{"compound": "Ru2Zn3Sn2", "space_group": "Pnma", "system": "Zn 2p core level, reference: zinc, in space group 194", "method": "r²SCAN", "binding energy from the Fermi level [eV]": 1021.46, "binding energy shift [eV]": -0.34, "initial state part of the shift [eV]": -0.50, "screening part of the shift [eV]": 0.16}
{"compound": "AuRhS2", "space_group": "R-3m", "method": "r²SCAN", "nearest neighbours (Au–S) [Å]": 2.30, "nearest neighbours (Rh–S) [Å]": 2.37}